Computed values

Ba3Ga5 (P6_3/mmc)
functional: DFT-r2SCAN
reflectance at a wavelength of 450 nm: 52 %
reflectance at a wavelength of 550 nm: 53 %
reflectance at a wavelength of 633 nm: 52 %
reflectance at a wavelength of 650 nm: 51 %